With r²SCAN+rVV10 with HSE06 band edges, we obtain for the H_{i} defect in CdZnSe2 (space group P3m1) (in the growth limit that most favours this defect) an E_form at the VBM (q = +1) of 0.78 eV and an E_form at the VBM (q = -1) of 3.57 eV.
Calculations on Pm on Ca's site in Sr2CaWO6 (space group P21/c) (in the growth that favours it most) with r²SCAN with HSE06 band edges (remark: further charges may be stable) yield an E_form at the VBM (q = +1) of -3.61 eV.
With r²SCAN with HSE06 band edges, we obtain for Ag vacancy in alpha-AgGaO2 (space group R-3m) (in equilibrium with the phases into which the crystal would decompose) an E_form at the VBM (q = 0) of 2.15 eV and an E_form at the VBM (q = -1) of 2.24 eV.
With r²SCAN with HSE06 band edges, we obtain for interstitial H in BaHfSi3O9 (space group P-6c2) (in the growth that favours it most) an E_form at the VBM (q = +1) of -2.00 eV, an E_form at the VBM (q = 0) of 3.12 eV and an E_form at the VBM (q = -1) of 6.34 eV.
With r²SCAN with HSE06 band edges, we obtain for the N_{Se} defect in Na2PtSe2 (space group Cmc21) (4a site (0, 0.05, 0.26), most favorable growth conditions for the defect) an E_form at the VBM (q = +1) of 3.15 eV, an E_form at the VBM (q = 0) of 3.31 eV and an E_form at the VBM (q = -1) of 4.77 eV.
Calculations on the Mg_{Sc} defect in Y5ScN6 (space group C2/m) (in the growth limit that most favours this defect) with r²SCAN with HSE06 band edges yield an E_form at the VBM (q = 0) of 1.48 eV and an E_form at the VBM (q = -1) of 1.48 eV.
Calculations on Si on Cu's site in Cu2HgSiS4 (space group Pmn21) (in the growth that favours it most) with r²SCAN with HSE06 band edges (remark: further charges may be stable) yield an E_form at the VBM (q = +3) of 0.73 eV, an E_form at the VBM (q = +2) of 1.87 eV and an E_form at the VBM (q = +1) of 1.85 eV.
With r²SCAN with HSE06 band edges, we obtain for the Al_{Mg} defect in Mg4Sb2O9 (space group P-3c1) (Wyckoff position 4d (1/3, 2/3, 0.02), most favorable growth conditions for the defect) (remark: further charges may be stable) an E_form at the VBM (q = +1) of -2.44 eV.
With r²SCAN with HSE06 band edges, we obtain for the As_{i} defect in Mg2AsN3 (space group Cmc21) (in equilibrium with the host's decomposition products) (remark: further charges may be stable) an E_form at the VBM (q = +3) of 1.04 eV, an E_form at the VBM (q = +2) of 2.77 eV, an E_form at the VBM (q = +1) of 4.43 eV and an E_form at the VBM (q = 0) of 7.41 eV.
With r²SCAN+rVV10 with HSE06 band edges, we obtain for the V_{Se} defect in Cd4TeSe3 (space group R3m) (3a site (0, 0, 0.56), most favorable growth conditions for the defect) (remark: further charges may be stable) an E_form at the VBM (q = +2) of 0.65 eV, an E_form at the VBM (q = 0) of 1.58 eV, an E_form at the VBM (q = -1) of 2.91 eV and an E_form at the VBM (q = -2) of 4.18 eV.
With r²SCAN with HSE06 band edges, we obtain for Al on Ge's site in Ca4GeN4 (space group P21/c) (in the growth that favours it most) an E_form at the VBM (q = +3) of 0.29 eV, an E_form at the VBM (q = +2) of 0.19 eV, an E_form at the VBM (q = 0) of 1.04 eV and an E_form at the VBM (q = -1) of 1.90 eV.
Calculations on the V_{Cu} defect in Cu3In2GaSe6 (space group C2) (2a site (0, 0, 0), most favorable growth conditions for the defect) with r²SCAN with HSE06 band edges yield an E_form at the VBM (q = 0) of 0.42 eV and an E_form at the VBM (q = -1) of 0.46 eV.
With r²SCAN with HSE06 band edges, we obtain for the Li_{Sr} defect in Sr7Hf(BO3)6 (space group R-3) (Wyckoff position 18f (0.04, 0.46, 0.32), at the chemical potential limit most favorable to the defect) (remark: further charges may be stable) an E_form at the VBM (q = -1) of 3.35 eV.
With r²SCAN with HSE06 band edges, we obtain for the H_{i} defect in Sr3CaO4 (space group Cmmm) (in the growth limit that most favours this defect) an E_form at the VBM (q = +1) of -1.35 eV and an E_form at the VBM (q = -1) of 5.37 eV.
Calculations on the Zr_{Sc} defect in YSc2In3Se6 (space group C2/m) (in the growth limit that most favours this defect) with r²SCAN+rVV10 with HSE06 band edges yield an E_form at the VBM (q = +1) of 0.21 eV and an E_form at the VBM (q = 0) of 0.51 eV.
Calculations on Cl on O's site in Bi4Ti3O12 (space group Pc) (site 2a at 0.22 0.3 0.19, in the growth that favours it most) with r²SCAN with HSE06 band edges (remark: further charges may be stable) yield an E_form at the VBM (q = +1) of -0.83 eV and an E_form at the VBM (q = 0) of 2.43 eV.